First-principles data

| Compound | Symmetry | Method | Result |
|---|---|---|---|
| CsCl-type CoSi | Pm-3m | HSEsol | total spin moment 0.94 μB per formula unit |
| BaMn3FeF11 | R3c | DFT-r2SCAN | total magnetic moment 10.00 μB/formula unit |